Cu4Ni5Ge2Sb [P3m1] was studied in DFT (PBEsol) (remark: doubtful: the cells may differ in a second way, such as a distortion that only some of them made, so their differences needn't come from the stated change), where its unit cell volume (Z = 1) equals 146.3 Å³ and its volume per atom equals 12.19 Å³.
Within r2SCAN meta-GGA, Mn3V3Si2 [R32] is found to have a unit cell volume (hexagonal axes, 24 atoms) of 288.2 Å³.
Within DFT (PBEsol), Hf4N3O [Cmmm] is found to have a unit cell volume (16 atoms) of 183.2 Å³.
strontium orthoplumbate [I4/mmm] was studied in HSE06 hybrid DFT, where its unit cell volume equals 225.0 Å³ and its number of formula units Z equals 2.
MgCd2ZnSe4 [P3m1] was studied in DFT (PBEsol), where its unit cell volume equals 209.3 Å³ and its number of atoms in the cell equals 8.
Within r2SCAN meta-GGA, CaSrBa2Li2Si2N6 [Cc] is found to have a unit cell volume of 875.8 Å³, a number of formula units Z of 4 and a volume per atom of 15.64 Å³.
Within DFT (PBEsol), Cu3CdTi8 [C2/m] is found to have a unit cell volume of 373.7 Å³ and a number of formula units Z of 2.
HgTaPd [P4/nmm] was studied in HSE06 hybrid DFT, where its unit cell volume equals 110.4 Å³ and its number of atoms in the cell equals 6.
AcSbTe3Se [P4mm] was studied in r2SCAN+rVV10, where its unit cell volume (Z = 2) equals 372.1 Å³.
Within r2SCAN meta-GGA, GaIn4PSb4 [Cm] is found to have a unit cell volume of 636.8 Å³, a number of formula units Z of 2 and a volume per atom of 31.84 Å³.
Ni2Au3Sr [P6/mmm] was studied in SevenNet-0 (machine-learned potential), where its unit cell volume (6 atoms) equals 112.8 Å³ and its volume per atom equals 18.80 Å³.
Sn3NiCu5Sb3 [R3] was studied in r2SCAN meta-GGA, where its unit cell volume (hexagonal axes, 36 atoms) equals 670.9 Å³.